LDA run on AgCuGa2Te2S2 (C2) finished: unit cell volume = 369.1 Å³, number of formula units Z = 2, volume per atom = 23.07 Å³
LDA run on SrO2 (strontium peroxide) (C2/c) finished: cell volume = 169.2 Å³, number of formula units Z = 4
SCAN run on LiSr2PO (P4/mmm) finished: unit cell volume = 102.0 Å³, number of atoms in the cell = 5
r2SCAN run on SrCuAu11 (C2/m) finished: cell volume = 489.8 Å³, number of formula units Z = 2, volume per atom = 18.84 Å³
PBE run on Al (aluminum) (I4/mmm) finished: volume of the conventional unit cell = 32.85 Å³, number of atoms in the cell = 2, volume per atom = 16.43 Å³
r²SCAN+rVV10 run on K2MnSe2S (P-1) finished: unit cell volume = 341.2 Å³, number of atoms in the cell = 12, volume per atom = 28.43 Å³
r2SCAN run on LiCdBO3 (lithium cadmium borate) (P-1) finished: volume of the unit cell = 131.4 Å³, number of atoms in the cell = 12
r2SCAN run on Hf2N2O (I4/mmm) (remark: doubtful: two programs disagree under PBEsol) finished: volume of the unit cell (10 atoms) = 171.5 Å³, volume per atom = 17.15 Å³
LAK run on Nb6AlGa (Pm-3) finished: conventional cell volume = 144.0 Å³, number of formula units Z = 1
PBEsol run on eta-AuSn4 (Ccce) finished: volume of the conventional unit cell (Z = 4) = 494.7 Å³, volume per atom = 24.74 Å³
r2SCAN run on Ba2Au4Zn3Sn (P-4m2) finished: cell volume = 235.1 Å³, number of formula units Z = 1
r2SCAN run on Al4AsSb3 (R3m) finished: cell volume V (hexagonal axes, 24 atoms) = 666.6 Å³, volume per atom = 27.78 Å³
MACE-MPA-0 (machine-learned potential) run on GaAl3SbAs3 (P3m1) finished: conventional cell volume = 199.6 Å³, number of formula units Z = 1
r2SCAN run on SrGeO4H2 (I-42d) finished: volume of the conventional unit cell (32 atoms) = 361.3 Å³
r2SCAN run on IrCuAl (P3m1) finished: cell volume V = 40.53 Å³, number of formula units Z = 1, volume per atom = 13.51 Å³
r2SCAN run on Lu2PS (R-3m) finished: cell volume (hexagonal axes) = 242.8 Å³, number of atoms in the cell = 12
HSE06+D3 run on PNS2Cl6 (Immm) finished: volume of the unit cell = 498.9 Å³, number of formula units Z = 2
PBEsol run on Fe2Si8As3P5 (P1) finished: cell volume = 294.1 Å³, number of atoms in the cell = 18
SevenNet-l3i5 (machine-learned potential) run on Ir2Ni6GeSi3 (Pm) finished: cell volume V = 146.8 Å³, number of atoms in the cell = 12
PBEsol run on Sr2HfSnO6 (I4/m) finished: unit cell volume (20 atoms) = 267.1 Å³
LDA run on Cd2HgMgTe4 (Pmm2) finished: conventional cell volume = 261.0 Å³, number of formula units Z = 1, volume per atom = 32.62 Å³
PBEsol run on Cu2CdGeSTe3 (Cm) finished: unit cell volume (Z = 2) = 409.7 Å³
PET-OMat-S (machine-learned potential) run on Hf3NbC2Si2 (P3m1) finished: volume of the unit cell = 121.6 Å³, number of formula units Z = 1, volume per atom = 15.20 Å³
r²SCAN+rVV10 run on TlCoMn3O8 (R-3m) finished: cell volume (hexagonal axes, Z = 6) = 1092 Å³